Simulation summary

ScZn3 [Cmcm] was studied in DFT (r2SCAN), where its absorption cross section per unit volume of a small sphere in water from 400 to 700 nm equals 19 μm²/μm³ and its absorption cross section per unit volume of a small sphere in water from 700 to 1350 nm equals 4.8 μm²/μm³. Zr4InN [P2/m, #10] was studied in DFT (r2SCAN), where its absorption cross section per unit volume of a small sphere in water from 400 to 700 nm equals 15 μm²/μm³ and its absorption cross section per unit volume of a small sphere in water from 700 to 1350 nm equals 5.2 μm²/μm³. SrAuGa2Sn [Imm2, #44] was studied in DFT (r2SCAN), where its absorption cross section per unit volume of a small sphere in water from 400 to 700 nm equals 14 μm²/μm³ and its absorption cross section per unit volume of a small sphere in water from 700 to 1350 nm equals 5.5 μm²/μm³. Mg2Ni [I4/mmm, #139] was studied in DFT (r2SCAN), where its absorption cross section per unit volume of a small sphere in water from 400 to 700 nm equals 14 μm²/μm³ and its absorption cross section per unit volume of a small sphere in water from 700 to 1350 nm equals 6.4 μm²/μm³. Within DFT (r2SCAN), YAuZn2Al [Imm2, #44] is found to have an absorption cross section per unit volume of a small sphere in water from 400 to 700 nm of 21 μm²/μm³ and an absorption cross section per unit volume of a small sphere in water from 700 to 1350 nm of 4.9 μm²/μm³. Within DFT (r2SCAN), Tl8Pb [I4/mmm, #139] is found to have an absorption cross section per unit volume of a small sphere in water from 400 to 700 nm of 12 μm²/μm³ and an absorption cross section per unit volume of a small sphere in water from 700 to 1350 nm of 2.9 μm²/μm³. PdPt8Al2 [C2/m, #12] was studied in DFT (r2SCAN), where its absorption cross section per unit volume of a small sphere in water from 400 to 700 nm equals 15 μm²/μm³ and its absorption cross section per unit volume of a small sphere in water from 700 to 1350 nm equals 3.0 μm²/μm³. HoNi2B2 [C2/c, #15] was studied in DFT (r2SCAN), where its absorption cross section per unit volume of a small sphere in water from 400 to 700 nm equals 19 μm²/μm³ and its absorption cross section per unit volume of a small sphere in water from 700 to 1350 nm equals 6.1 μm²/μm³. Within DFT (r2SCAN), BaAuGa2Ge [I-4m2] is found to have an absorption cross section per unit volume of a small sphere in water from 400 to 700 nm of 16 μm²/μm³ and an absorption cross section per unit volume of a small sphere in water from 700 to 1350 nm of 4.8 μm²/μm³. BaAl2Sb2 [R-3m, #166] was studied in r2SCAN+rVV10, where its absorption cross section per unit volume of a small sphere in water from 400 to 700 nm equals 7.4 μm²/μm³ and its absorption cross section per unit volume of a small sphere in water from 700 to 1350 nm equals 1.2 μm²/μm³. Within DFT (r2SCAN), CaNiGe2 [Immm, #71] is found to have an absorption cross section per unit volume of a small sphere in water from 400 to 700 nm of 17 μm²/μm³ and an absorption cross section per unit volume of a small sphere in water from 700 to 1350 nm of 6.0 μm²/μm³. V6NiPt [Pm-3, #200] was studied in DFT (r2SCAN), where its absorption cross section per unit volume of a small sphere in water from 400 to 700 nm equals 11 μm²/μm³ and its absorption cross section per unit volume of a small sphere in water from 700 to 1350 nm equals 2.6 μm²/μm³. Within DFT (r2SCAN), V3Cr2Rh [P4/mmm, #123] is found to have an absorption cross section per unit volume of a small sphere in water from 400 to 700 nm of 8.0 μm²/μm³ and an absorption cross section per unit volume of a small sphere in water from 700 to 1350 nm of 3.8 μm²/μm³. AgCu2SnTe4 [I-42m, #121] was studied in r2SCAN+rVV10, where its absorption cross section per unit volume of a small sphere in water from 400 to 700 nm equals 11 μm²/μm³ and its absorption cross section per unit volume of a small sphere in water from 700 to 1350 nm equals 11 μm²/μm³. Rh2AgSn2 [P4/mbm, #127] was studied in DFT (r2SCAN), where its absorption cross section per unit volume of a small sphere in water from 400 to 700 nm equals 15 μm²/μm³ and its absorption cross section per unit volume of a small sphere in water from 700 to 1350 nm equals 6.7 μm²/μm³. Within DFT (r2SCAN), V4MoMn [P4/mmm, #123] is found to have an absorption cross section per unit volume of a small sphere in water from 400 to 700 nm of 10 μm²/μm³ and an absorption cross section per unit volume of a small sphere in water from 700 to 1350 nm of 4.0 μm²/μm³. Within DFT (r2SCAN), Y2Rh9B6 [P6/mmm] is found to have an absorption cross section per unit volume of a small sphere in water from 400 to 700 nm of 16 μm²/μm³ and an absorption cross section per unit volume of a small sphere in water from 700 to 1350 nm of 5.7 μm²/μm³. Within DFT (r2SCAN), Au2HfAl [P63/mmc, #194] is found to have an absorption cross section per unit volume of a small sphere in water from 400 to 700 nm of 13 μm²/μm³ and an absorption cross section per unit volume of a small sphere in water from 700 to 1350 nm of 4.4 μm²/μm³. LaPt2Ga2 [I4/mmm, #139] was studied in DFT (r2SCAN), where its absorption cross section per unit volume of a small sphere in water from 400 to 700 nm equals 21 μm²/μm³ and its absorption cross section per unit volume of a small sphere in water from 700 to 1350 nm equals 5.6 μm²/μm³. ScPt2Zn [I4/mmm, #139] was studied in DFT (r2SCAN), where its absorption cross section per unit volume of a small sphere in water from 400 to 700 nm equals 16 μm²/μm³ and its absorption cross section per unit volume of a small sphere in water from 700 to 1350 nm equals 3.6 μm²/μm³. Within DFT (r2SCAN), HfTaRu2 [P4/mmm] is found to have an absorption cross section per unit volume of a small sphere in water from 400 to 700 nm of 8.3 μm²/μm³ and an absorption cross section per unit volume of a small sphere in water from 700 to 1350 nm of 6.9 μm²/μm³. BaZnGa [Cmce, #64] was studied in DFT (r2SCAN), where its absorption cross section per unit volume of a small sphere in water from 400 to 700 nm equals 26 μm²/μm³ and its absorption cross section per unit volume of a small sphere in water from 700 to 1350 nm equals 6.1 μm²/μm³. Within DFT (r2SCAN), Hf2AuAl3 [R-3m, #166] is found to have an absorption cross section per unit volume of a small sphere in water from 400 to 700 nm of 15 μm²/μm³ and an absorption cross section per unit volume of a small sphere in water from 700 to 1350 nm of 5.3 μm²/μm³. Within DFT (r2SCAN), La8MgGa2 [Immm, #71] is found to have an absorption cross section per unit volume of a small sphere in water from 400 to 700 nm of 16 μm²/μm³ and an absorption cross section per unit volume of a small sphere in water from 700 to 1350 nm of 3.8 μm²/μm³. Within DFT (r2SCAN), ThIrGa [P-62m, #189] is found to have an absorption cross section per unit volume of a small sphere in water from 400 to 700 nm of 13 μm²/μm³ and an absorption cross section per unit volume of a small sphere in water from 700 to 1350 nm of 5.3 μm²/μm³. Within DFT (r2SCAN), Ca2AuZn6 [P-3m1, #164] is found to have an absorption cross section per unit volume of a small sphere in water from 400 to 700 nm of 17 μm²/μm³ and an absorption cross section per unit volume of a small sphere in water from 700 to 1350 nm of 2.9 μm²/μm³. Within DFT (r2SCAN), CaPt5Ge2 [Immm, #71] is found to have an absorption cross section per unit volume of a small sphere in water from 400 to 700 nm of 17 μm²/μm³ and an absorption cross section per unit volume of a small sphere in water from 700 to 1350 nm of 5.0 μm²/μm³. Within DFT (r2SCAN), W2Pd3Pt4 [C2/m, #12] is found to have an absorption cross section per unit volume of a small sphere in water from 400 to 700 nm of 6.3 μm²/μm³ and an absorption cross section per unit volume of a small sphere in water from 700 to 1350 nm of 2.8 μm²/μm³. Within DFT (r2SCAN), Ca2Ni3Al9 [Cmcm, #63] is found to have an absorption cross section per unit volume of a small sphere in water from 400 to 700 nm of 9.2 μm²/μm³ and an absorption cross section per unit volume of a small sphere in water from 700 to 1350 nm of 3.1 μm²/μm³. TaNb12In3 [Pmmm, #47] was studied in DFT (r2SCAN), where its absorption cross section per unit volume of a small sphere in water from 400 to 700 nm equals 13 μm²/μm³ and its absorption cross section per unit volume of a small sphere in water from 700 to 1350 nm equals 3.7 μm²/μm³. Within DFT (r2SCAN), HfCrAl5 [P4/mmm] is found to have an absorption cross section per unit volume of a small sphere in water from 400 to 700 nm of 13 μm²/μm³ and an absorption cross section per unit volume of a small sphere in water from 700 to 1350 nm of 7.1 μm²/μm³. Within DFT (r2SCAN), Mg2In [P-62m, #189] is found to have an absorption cross section per unit volume of a small sphere in water from 400 to 700 nm of 6.2 μm²/μm³ and an absorption cross section per unit volume of a small sphere in water from 700 to 1350 nm of 2.3 μm²/μm³.